Computed values

DFT-PBEsol predicts that InCuAl₂O₄ (space group #187) has a Hill shear modulus of 85.26 GPa, a polycrystalline Young's modulus (Hill) of 218.3 GPa, an elastic stiffness c11 of 302.2 GPa, an elastic stiffness c12 of 85.68 GPa, an elastic stiffness c13 of 62.13 GPa and an elastic stiffness c33 of 492.4 GPa.
DFT (r2SCAN) gives CaHfIr2Al (space group I-4m2) a wavelength of the reflectance dip of 560 nm and a reflectance at the dip minimum of 43 %.
hybrid DFT (HSE06) predicts that CuAl2-type dichromium boride has a computed electronic band gap of 0.00 eV. As measured, it has a band gap of 0 eV (tetragonal, metallic, no gap).
r2SCAN+SOC predicts that half-Heusler ScNiSb (remark: The undoped crystal's own electrons and holes change the coefficient by 10 μV/K or more up to 10¹⁹ per cm³ at 600 K and up to 10²⁰ at 900 K, and the second set's often at heavier doping and lower temperature too. Those values hang on the gap, and on giving electrons and holes the same relaxation time. HSE06 gives these bands a gap of 0.35 eV) has an undoped Seebeck coefficient α at 300 K (scattering rate ∝ DOS) of 440 μV/K, an undoped Seebeck coefficient α at 600 K (scattering rate ∝ DOS) of 222 μV/K and an undoped Seebeck coefficient α at 900 K (scattering rate ∝ DOS) of 148 μV/K.
r2SCAN+rVV10 gives C₁₃H₁₁ClO₄ (space group #2) an average electron effective mass of 3.40 m0.
DFT (r2SCAN) gives Rh2AuSn4 (space group C2/m) a mean atomic volume of 20.8 Å^3/atom.
r2SCAN+U gives MnTaO₄ (space group #2) a root-mean-square displacement of oxygen atoms along a at 298 K of 0.076 Å, an rms vibrational amplitude of O in the b direction at 298 K of 0.071 Å and an rms displacement of O along c at 298 K of 0.077 Å.
r2SCAN with HSE06 band edges gives Ba vacancy in BaMg(CO3)2 (space group R-3c) (remark: further charges may be stable) a (−/2−) thermodynamic transition level above the valence band edge of 2.13 eV and a (−/2−) thermodynamic transition level below the conduction band edge of 4.15 eV.
r2SCAN+D3(BJ)-ATM gives a sheet of Hf3PtSe8 (space group C2/m) (2 layers) a cleaving energy of 0.28 J m-2.
r2SCAN+U gives NiTiF6 (space group Fm-3m) a computed electronic band gap of 4.19 eV.
DFT-PBEsol predicts that Li₂B₂ZrO₆ (space group #166) has a formation energy per atom of -2.60 eV atom⁻¹.
PBE0 gives a complex of La substituting for Hf and Zr substituting for Hf in monoclinic hafnium(IV) oxide (space group #14) a pairing energy for La_Hf⁰ + Zr_Hf⁰ ⇌ (La_Hf–Zr_Hf)⁰ (> 0 is attractive) of 0.02 eV and a pairing energy for La_Hf⁻ + Zr_Hf⁰ ⇌ (La_Hf–Zr_Hf)⁻ (> 0 is attractive) of 0.02 eV.
hybrid DFT (HSE06) predicts that Cs2TlZn2F7 (space group I4/mmm) has a computed electronic band gap of 5.56 eV.
DFT-PBEsol predicts that LuCo₃ (space group #166) has a mean atomic volume of 13.4 Å^3/atom.
r2SCAN+U predicts that TiVO₄ (space group #109) (remark: has imaginary modes) has a most negative phonon frequency of -80 cm⁻¹ and a max. phonon frequency of 827 cm⁻¹.
r2SCAN+SOC gives p-type conduction in Ba₄Te₃Se (space group #65) a thermopower S with 1e+18 carriers/cm³ at 300 K of 486 μV/K, a thermopower S with 1e+19 carriers/cm³ at 300 K of 294 μV/K, a thermopower S with 1e+20 carriers/cm³ at 300 K of 129 μV/K and a thermopower S with 1e+21 carriers/cm³ at 300 K of 46 μV/K.